Calculated properties

Task: estimate the SevenNet-0 (machine-learned potential) result for PtNi3Ge4 (space group Pmc21).
Answer: unit cell volume (16 atoms) 230.2 Å³